Formula, Functional, Remark, Inverse interfacial capacitance density including ionic relaxation [m²/F], ΔEOT in the static (relaxed-ion) limit [angstrom]
MgF2(110)/TaC(100), r2SCAN+rVV10, an idealized interface; this method failed its lab check, -2.7, -0.9